DFT results

CdMoTi2 (P4/mmm, no. 123) by the RPA on a reaction (on r2SCAN's orbitals) => RPA energy released on H2 uptake 1.20 eV per molecule